Calculated properties

molybdenum digermanide (MoGe2) (P6_222) was studied in PBEsol+DMFT, where its electronic heat capacity coefficient γ equals 1.014 mJ/(mol K²). B1 titanium carbide (TiC) was studied in PBEsol+DMFT, where its electronic heat capacity coefficient γ equals 0.690 mJ/(mol K²). Experiment gives it a Sommerfeld coefficient of 0.51 mJ/(mol K²) (B1 (NaCl type)). Within r²SCAN, TiVZn (P2_1/m) is found to have an energy above hull of 44 meV/atom, a cohesive energy of 3.74 eV/atom, a states at Fermi level of 0.45 per eV per atom, an unenhanced Sommerfeld coefficient of 3.18 mJ/(mol K²) and a density of 6.07 g/cm³. Pd8In2S (P4/mmm) was studied in r²SCAN, where its energy above hull equals 5 meV/atom, its cohesive energy equals 4.14 eV/atom, its states at Fermi level equals 0.31 per eV per atom, its unenhanced Sommerfeld coefficient equals 8.0 mJ/(mol K²) and its density equals 10.62 g/cm³. Within r²SCAN, SrMg9Pt2 (I4_1/amd) is found to have an energy above hull of 39 meV/atom, a cohesive energy of 2.78 eV/atom, a states at Fermi level of 0.60 per eV per atom, an unenhanced Sommerfeld coefficient of 16.9 mJ/(mol K²), a density of 4.41 g/cm³ and a formation energy with spin-orbit coupling of -0.395 eV/atom. Within r²SCAN, Tl3Ga9O2S13 (P-6) is found to have a vibrational entropy (50 K) of 167 J/(mol K), a vibrational entropy (100 K) of 362 J/(mol K), a vibrational entropy (200 K) of 670 J/(mol K), a vibrational entropy (298 K) of 894 J/(mol K), a vibrational entropy (600 K) of 1334 J/(mol K) and a vibrational entropy (1000 K) of 1671 J/(mol K). Within PBEsol+DMFT, Ru7Cu (Fm-3m) is found to have an electronic heat capacity coefficient γ of 37.176 mJ/(mol K²). TaAsTe (Immm) was studied in r²SCAN, where its energy above hull equals 101 meV/atom, its cohesive energy equals 4.75 eV/atom, its states at Fermi level equals 0.46 per eV per atom, its unenhanced Sommerfeld coefficient equals 3.21 mJ/(mol K²), its density equals 10.01 g/cm³ and its formation energy with spin-orbit coupling equals -0.374 eV/atom. NbPd6Ag5 (Cmmm) was studied in r²SCAN, where its energy above hull equals 54 meV/atom, its cohesive energy equals 3.94 eV/atom, its states at Fermi level equals 0.31 per eV per atom, its unenhanced Sommerfeld coefficient equals 8.6 mJ/(mol K²) and its density equals 10.99 g/cm³. MgIn12Ga6 (R-3) was studied in r²SCAN, where its cohesive energy equals 2.45 eV/atom, its states at Fermi level equals 0.44 per eV per atom, its unenhanced Sommerfeld coefficient equals 19.8 mJ/(mol K²) and its density equals 6.40 g/cm³. Within GGA-PBEsol, Ag3VTe4 (P-43m) is found to have a mean linear thermal expansion coefficient at 300 K of 9.237 10⁻⁶/K, a mean Grüneisen parameter at 300 K of 0.463, a heat capacity at constant pressure at 300 K of 192.72 J/(mol K) and an entropy at 298.15 K of 349.28 J/(mol K). Within r2SCAN+U, ZnFeSi2O6 (C2/c) is found to have a vibrational entropy (50 K) of 9 J/(mol K), a vibrational entropy (100 K) of 39 J/(mol K), a vibrational entropy (200 K) of 106 J/(mol K), a vibrational entropy (298 K) of 166 J/(mol K), a vibrational entropy (600 K) of 303 J/(mol K) and a vibrational entropy (1000 K) of 420 J/(mol K). WMo2 (P4/nmm) was studied in PBEsol+DMFT, where its electronic heat capacity coefficient γ equals 4.254 mJ/(mol K²). Within r²SCAN, ZnCoON (P4/nmm) is found to have a vibrational entropy (50 K) of 6.0 J/(mol K), a vibrational entropy (100 K) of 21.2 J/(mol K), a vibrational entropy (200 K) of 54.4 J/(mol K), a vibrational entropy (298 K) of 83.2 J/(mol K), a vibrational entropy (600 K) of 144.0 J/(mol K) and a vibrational entropy (1000 K) of 193.2 J/(mol K). Within PBEsol+DMFT, L12 VRh3 (+1.5% [111] uniaxial strain, lateral dimensions fixed) is found to have an electronic heat capacity coefficient γ of 6.628 mJ/(mol K²). Zn-doped CuSn (Zn on 2/10 Cu sites) was studied in r²SCAN, where its volume change on forming from the elements equals -3.03 %, its heat of formation equals -0.0353 eV/atom and its energy above competing phases equals 0.020 eV/atom. Within r²SCAN, VPd2Pt9 (P4/mmm) is found to have an energy above hull of 9 meV/atom, a cohesive energy of 5.55 eV/atom, a states at Fermi level of 1.28 per eV per atom, an unenhanced Sommerfeld coefficient of 36.2 mJ/(mol K²), a density of 18.62 g/cm³ and a formation energy with spin-orbit coupling of -0.215 eV/atom. Within r²SCAN, NbPd2Pt (I4/mmm) is found to have an energy above hull of 18 meV/atom, a cohesive energy of 5.62 eV/atom, a states at Fermi level of 0.49 per eV per atom, an unenhanced Sommerfeld coefficient of 4.64 mJ/(mol K²), a density of 13.49 g/cm³ and a formation energy with spin-orbit coupling of -0.534 eV/atom. Y4AlSeS2 (P2/m) was studied in r²SCAN, where its energy above hull equals 74 meV/atom, its cohesive energy equals 5.27 eV/atom, its states at Fermi level equals 0.37 per eV per atom, its unenhanced Sommerfeld coefficient equals 6.96 mJ/(mol K²) and its density equals 4.66 g/cm³. NdCuGe2 (Cmcm) was studied in r²SCAN, where its energy above hull equals 7 meV/atom, its states at Fermi level equals 0.21 per eV per atom, its unenhanced Sommerfeld coefficient equals 1.96 mJ/(mol K²) and its density equals 7.61 g/cm³. Within PBEsol+DMFT, Pt3Ni4Cu (I4/mmm) (at 15 GPa) is found to have an electronic heat capacity coefficient γ of 46.224 mJ/(mol K²). Within r²SCAN, SrPd2SbAs (P4/nmm) is found to have an energy above hull of 0.0 meV/atom, a cohesive energy of 3.93 eV/atom, a states at Fermi level of 0.44 per eV per atom, an unenhanced Sommerfeld coefficient of 5.25 mJ/(mol K²), a density of 7.58 g/cm³ and a formation energy with spin-orbit coupling of -0.846 eV/atom. amorphous As27Sb23Se50 was studied in r2SCAN+rVV10 (remark: a learned potential made the glass), where its vibrational entropy at 300 K equals 5.21 k_B per atom and its zero-point energy equals 23.9 meV/atom. Ni2Pd3 (I4/mmm) (double counting: fixed, bands: r2scan, kelvin: 600) was studied in r2SCAN+DMFT at 600 K with a fixed double counting, where its electronic heat capacity coefficient by DMFT equals 59.0 mJ/(mol K²). FeWP2 (P-6m2) was studied in PBEsol+DMFT, where its electronic heat capacity coefficient γ equals 7.980 mJ/(mol K²). NaCaSiO3(OH) (P2_1) was studied in r²SCAN, where its vibrational entropy (50 K) equals 8.0 J/(mol K), its vibrational entropy (100 K) equals 32.8 J/(mol K), its vibrational entropy (200 K) equals 88.0 J/(mol K), its vibrational entropy (298 K) equals 135.2 J/(mol K), its vibrational entropy (600 K) equals 240.0 J/(mol K) and its vibrational entropy (1000 K) equals 330.4 J/(mol K). V3MoO6 (R3) was studied in harmonic phonons (r2SCAN+U, with PBEsol+U's Born charges), where its zero-point energy by r2SCAN+U equals 68.5 meV per atom, its vibrational entropy at 298 K by r2SCAN+U equals 167 J/(mol K) and its harmonic heat capacity at 298 K by r2SCAN+U equals 190 J/(mol K). CaMg2Rh (Cmcm) was studied in r²SCAN, where its energy above hull equals 15 meV/atom, its cohesive energy equals 3.11 eV/atom, its states at Fermi level equals 0.42 per eV per atom, its unenhanced Sommerfeld coefficient equals 4.00 mJ/(mol K²) and its density equals 3.58 g/cm³. Hf2FeCoAl8 (I4/mmm) was studied in PBEsol+DMFT, where its electronic heat capacity coefficient γ equals 33.10 mJ/(mol K²). Within r2SCAN+rVV10, Eu3InP3 (Pnma) is found to have an energy above hull of 20 meV/atom, a cohesive energy of 4.13 eV/atom, a states at Fermi level of 0.23 per eV per atom, an unenhanced Sommerfeld coefficient of 3.78 mJ/(mol K²) and a density of 6.23 g/cm³. In the lab, it shows a density of 6.018 g/cm³ (orthorhombic, single crystal, X-ray density from lattice parameters). Within r²SCAN, NdAg2Ge2 (I4/mmm) is found to have an isochoric heat capacity (50 K) of 56.0 J/(mol K), an isochoric heat capacity (100 K) of 95.5 J/(mol K), an isochoric heat capacity (200 K) of 115.5 J/(mol K), an isochoric heat capacity (298 K) of 120.5 J/(mol K), an isochoric heat capacity (600 K) of 123.5 J/(mol K) and an isochoric heat capacity (1000 K) of 124.5 J/(mol K). Ti6GaSb (Pm-3) was studied in r²SCAN, where its energy above hull equals 18 meV/atom, its cohesive energy equals 4.56 eV/atom, its states at Fermi level equals 0.97 per eV per atom, its unenhanced Sommerfeld coefficient equals 18.32 mJ/(mol K²), its density equals 5.83 g/cm³ and its formation energy with spin-orbit coupling equals -0.376 eV/atom.